{"compound": "Zr2SnC MAX phase", "space_group": "P63/mmc, #194", "system": "temperature: 1600", "method": "PET-MAD, by classical dynamics at 300 K", "linear thermal expansivity at 300 K by molecular dynamics using a universal machine-learned force field [×10⁻⁶ K⁻¹]": 9.3}
{"compound": "CdCl2", "space_group": "Pnnm, #58", "system": "temperature: 800", "method": "PET-MAD, by classical dynamics at 300 K", "linear thermal expansivity at 300 K by molecular dynamics using a universal machine-learned force field [×10⁻⁶ K⁻¹]": 28.7}
{"compound": "BeMoO4", "space_group": "P3121, #152", "system": "temperature: 1200", "method": "PET-MAD, by classical dynamics at 300 K", "linear thermal expansivity at 300 K by molecular dynamics using a universal machine-learned force field [×10⁻⁶ K⁻¹]": 23.3}
{"compound": "Na2Ca(CO3)2", "space_group": "P1, #1", "system": "temperature: 800", "method": "PET-MAD, by classical dynamics at 300 K", "linear thermal expansivity at 300 K by molecular dynamics using a universal machine-learned force field [×10⁻⁶ K⁻¹]": 29.0}